DFT results

| crystal | space group | system | theory | remark | result |
|---|---|---|---|---|---|
| Sr2ZnAsN | P2_1/m, no. 11 | holes | r2SCAN with spin–orbit coupling | The undoped crystal's own electrons and holes change the coefficient by 10 μV/K or more up to 10¹⁸ per cm³ at 900 K, and the second set's often at heavier doping and lower temperature too. Those values hang on the gap, and on giving electrons and holes the same relaxation time. r2SCAN usually makes a gap too narrow | Seebeck coefficient at 300 K (doping 1e+18 per cm³) 437 μV/K; Seebeck coefficient at 300 K (doping 1e+19 per cm³) 246 μV/K; Seebeck coefficient at 300 K (doping 1e+20 per cm³) 99 μV/K; Seebeck coefficient at 300 K (doping 1e+21 per cm³) 14 μV/K |
| Mn2GaCr3Se8 | R-3m, no. 166 | temp. 300 K | r2SCAN | - | frequency below which heat is carried in 100 nm grains (50%) 55 cm-1; frequency below which heat is carried in 100 nm grains (90%) 139 cm-1 |
| La4Bi2AsN2 | C2/m | - | r2SCAN+rVV10 | - | mean interband ε2 from 800 to 2500 nm 4.3 |
| Ca2Pd3In | R-3m, no. 166 | - | r2SCAN | - | electrons per atom (filled shells, Pd 4d) 9.5; band centre from the Fermi level (filled shells, Pd 4d) -2.93 eV; electrons per atom (filled shells, In 5s) 1.3; band centre from the Fermi level (filled shells, In 5s) -6.17 eV; electrons per atom (filled shells, In 5p) 2.7; band centre from the Fermi level (filled shells, In 5p) -2.59 eV |
| Ba3Hf2MoO9 | C2/m | - | r2SCAN+U | - | Neel temperature 51 K; mean field temperature 93 K; Curie Weiss temperature -99 K; magnon bandwidth 25 meV; fastest magnon speed 18 km/s; slowest magnon speed 3.3 km/s |
| TiVGa | P4/nmm, no. 129 | - | r2SCAN | - | unscreened plasma energy of free electrons 3.55 eV; least unscreened plasma energy over polarisations 1.99 eV; lowest plasmon 18.14 eV; sunlight absorbed by an opaque piece 44 %; daylight through a 10 nm film 19 %; width of hyperbolic range 0.01 eV |
| SrCuO6I | P312, no. 149 | +1.5% axial strain along [1-100] at fixed cross-section | PBEsol | - | lowest optical phonon at the zone centre (negative if imaginary) 116.8 cm⁻¹ |
| Sn2Te3 | R-3m, no. 166 | - | r2SCAN+rVV10 | - | density 6.50 g/cm³; energy above competing phases 0 meV/atom; cohesive energy 3.12 eV/atom; states at Fermi level 0.45 per eV per atom |